Within r2SCAN, CaMg3Au2 [Pmc21] is found to have a magnetic moment of 0.00 μB/formula unit. LuAgAs2 [P4/nmm] was studied in r2SCAN, where its magnetic moment equals 0.00 μB/formula unit. monoclinic lead phosphate [C2/c] was studied in r2SCANh, where its magnetic moment equals 0.00 μB/formula unit. Mg3Mn2N4 [P42/n] was studied in r2SCAN, where its magnetic moment equals 0.00 μB/formula unit. Within r2SCAN, Be3ZnO4 [I-42m] is found to have a magnetic moment of 0.00 μB/formula unit. CrCaBO4 [Ccc2] was studied in r2SCAN (remark: another spin order may be lower), where its magnetic moment equals 3.00 μB/formula unit. AlBe3AgO5 [R-3m] was studied in r2SCAN, where its magnetic moment equals 0.00 μB/formula unit. AlYB2O6 [P212121] was studied in r2SCAN+U, where its magnetic moment equals 0.00 μB/formula unit. Within r2SCAN, LaIrSiN [P4/nmm] is found to have a magnetic moment of 0.00 μB/formula unit. monoclinic wolframite-type copper tungstate was studied in vdW-DF-cx (remark: not the ground state; doubtful: the run may have ended in a false, metastable or unconverged electronic or spin state), where its magnetic moment equals 0.00 μB/formula unit. Cu4Hf3Si4 [Immm] was studied in r2SCAN, where its magnetic moment equals 0.00 μB/formula unit. Zn4PS2Cl [I-42m] was studied in HSE06, where its magnetic moment equals 0.00 μB/formula unit.